DFT results

- TaPbP (P4/nmm): HSE06 hybrid DFT unit cell volume (Z = 2) 119.5 Å³, volume per atom 19.92 Å³
- Cu3EuO4 (Pm-3n): r2SCAN meta-GGA unit cell volume (Z = 2) 180.0 Å³
- HgSe (P63/mmc): r2SCAN meta-GGA unit cell volume (Z = 2) 117.2 Å³
- O6PbRe2 (P-31m): HSE06 hybrid DFT volume of the conventional unit cell 127.8 Å³, number of formula units Z 1
- CdO2Sr (R-3m): GGA-PBEsol unit cell volume (hexagonal axes, Z = 3) 175.1 Å³, volume per atom 14.59 Å³
- LiSr2Zn2GaN4 (P21): r2SCAN meta-GGA volume of the unit cell 264.0 Å³, number of atoms in the cell 20
- AlMg3Sr2 (R-3m): r2SCAN meta-GGA unit cell volume (hexagonal axes) 523.1 Å³, number of formula units Z 3
- Mg4SeTe3 (Pmm2): GGA-PBEsol volume of the conventional unit cell 251.3 Å³, number of formula units Z 1
- Mg2SiGeP3Bi (P1): PET-OMat-S (machine-learned potential) volume of the unit cell 195.4 Å³, number of formula units Z 1
- CoGePd (P3m1): MACE-MPA-0 (machine-learned potential) volume of the conventional unit cell (3 atoms) 42.18 Å³
- Ga4NaNdSe8 (Fddd): r²SCAN+rVV10 unit cell volume 5622 Å³, number of formula units Z 16
- Au3Sc (Pmmn): r2SCAN meta-GGA unit-cell volume 143.5 Å³, number of formula units Z 2